formula & space group & method & spin contribution to the magnetization [T] \\
\hline
GaCo$_{8}$Fe$_{4}$Si$_{3}$ & R-3m & r2SCAN with spin–orbit coupling & 1.51 \\
Ni$_{9}$Zr$_{2}$Ca & R-3m & r2SCAN with spin–orbit coupling & 0.11 \\
YCo2Sb2 & P4/nmm & r2SCAN with spin–orbit coupling & 0.09 \\
FeNbTi$_{4}$ & C2/m & r2SCAN with spin–orbit coupling & 0.08 \\
Ni2Rh2Zn & C2/m & r2SCAN with spin–orbit coupling & 0.45 \\
CoNi2Pt & I-4m2 & r2SCAN with spin–orbit coupling & 0.94 \\
GaCo$_{4}$Mn$_{15}$ & P4/mmm & r2SCAN with spin–orbit coupling & 1.02 \\
ZnFeV & P3m1 & r2SCAN with spin–orbit coupling & 0.34 \\
Y2CoGa & Amm2 & r2SCAN with spin–orbit coupling & 0.10 \\
NiPd6Cu2 & Fmmm & r2SCAN with spin–orbit coupling & 0.20 \\
Zn$_{5}$Fe$_{4}$ & I4/mmm & r2SCAN with spin–orbit coupling & 1.07 \\
MgZn2-type Ni$_{3}$W$_{2}$Si & - & r2SCAN with spin–orbit coupling & 0.25 \\
MgNi3C & Pm-3m & r2SCAN with spin–orbit coupling & 0.12 \\
Cr$_{2}$TlSe$_{4}$ & P2/m & r2SCAN with spin–orbit coupling & 0.35 \\
C$_{28}$H$_{30}$MnN$_{6}$O$_{8}$S$_{2}$ & P-1 & r2SCAN with spin–orbit coupling & 0.08 \\
Co$_{10}$HfLa & Pmmm & r2SCAN with spin–orbit coupling & 1.06 \\
Rh$_{6}$FeMn & P4/mmm & r2SCAN with spin–orbit coupling & 0.08 \\
Fe$_{7}$Mn$_{2}$ & P-3m1 & r2SCAN with spin–orbit coupling & 2.70 \\